{"formula": "monoclinic Ga2BaTeO6", "sg": "#15", "xc": "r2SCAN", "size of the Ga NMR quadrupolar coupling CQ [MHz]": 25.2, "highest-frequency Ga NQR line [MHz]": 13.4, "Vzz(Te) [×10²¹ V/m²]": -43.5, "tellurium electric field gradient (EFG) asymmetry parameter": 0.28}
{"formula": "CsTmZnSe3", "sg": "Cmcm", "case": "at 600 K", "xc": "r2SCAN+rVV10", "median heat-carrier MFP [nm]": 7.1, "median speed of heat-carrying phonons [km s⁻¹]": 1.5, "median relaxation time of heat-carrying phonons [ps]": 4.8}
{"formula": "K3NiO2", "sg": "P42/mnm", "case": "(100) surface, 9.0 Å film", "xc": "PBEsol", "magnetic moment per atom [μB per atom]": 0.2}
{"formula": "ScAl7N8", "sg": "Cm", "xc": "HSE06", "static dielectric constant": 9}
{"formula": "orthorhombic CuRb2Br2Cl2", "sg": "#64", "xc": "r2SCAN+U+rVV10", "convex hull distance ΔE_hull [meV atom⁻¹]": 0.0, "mass density [g/cc]": 3.74}
{"formula": "MnMoO4", "sg": "Cmcm", "xc": "r2SCAN+U shifted to the HSE06 gap", "real part of the refractive index for E ∥ a at 589 nm": 2.13, "refractive index along the b axis at 589 nm": 2.17, "refractive index nc at 589 nm": 2.10, "experiment": "MnMoO4 (C2/m): refractive index = 2.11 (mean index, strongly birefringent)"}
{"formula": "tetragonal SnMgP2", "sg": "#122", "xc": "PBEsol", "lowest optical phonon frequency at Γ (imaginary shown as negative) [cm-1]": 80.40}
{"formula": "monoclinic titanium tritelluride", "sg": "#11", "xc": "r2SCAN+rVV10", "optical reflectivity R at 450 nm [%]": 52, "optical reflectivity R at 550 nm [%]": 47, "optical reflectivity R at 633 nm [%]": 43, "optical reflectivity R at 650 nm [%]": 43}
{"formula": "orthorhombic BeCdSSe", "sg": "#31", "case": "biaxially strained by +0.8% in the (001) plane", "xc": "r2SCAN", "remark": "without LO-TO splitting", "highest-frequency Γ mode without LO–TO splitting [cm-1]": 556}
{"formula": "tetragonal ZnPtPd2", "sg": "#123", "xc": "r2SCAN", "mean Bader charge on palladium atoms [e]": -0.10, "mean Bader charge on platinum atoms [e]": -0.47, "mean Bader charge on zinc atoms [e]": 0.67}
{"formula": "hexagonal hafnium diphosphide", "sg": "#191", "xc": "r2SCAN+SOC", "formation energy from the elements [eV per atom]": -0.2}
{"formula": "orthorhombic Al3ZnRu2", "sg": "#65", "xc": "RPA@r2SCAN", "formation energy from the elements [eV per atom]": -0.5}
{"formula": "rhombohedral TiSiC2", "sg": "#160", "xc": "PBEsol", "static dielectric constant": 20}
{"formula": "tetragonal RuNiV2", "sg": "#123", "xc": "r2SCAN", "mean Bader charge on vanadium atoms [e]": 0.95, "mean Bader charge on nickel atoms [e]": -0.78, "mean Bader charge on ruthenium atoms [e]": -1.12}
{"formula": "monoclinic diindium trisulfide", "sg": "#8", "xc": "r2SCAN", "refractive index n for polarisation along θ = 1° from z, φ = 180° from x": 2.467, "refractive index for light polarized along the a axis": 2.675, "n (E ∥ b)": 2.704, "experiment": "In2S3 (γ, P-3m1): refractive index = 2.84 (300 K, Sb-doped)"}
{"formula": "C7H5KOS", "sg": "C2/c", "case": "electrons", "xc": "r2SCAN+SOC", "S at carrier concentration 1e+18 cm⁻³ and T = 600 K [μV/K]": -667, "S at carrier concentration 1e+19 cm⁻³ and T = 600 K [μV/K]": -469, "S at carrier concentration 1e+20 cm⁻³ and T = 600 K [μV/K]": -275, "S at carrier concentration 1e+21 cm⁻³ and T = 600 K [μV/K]": -108}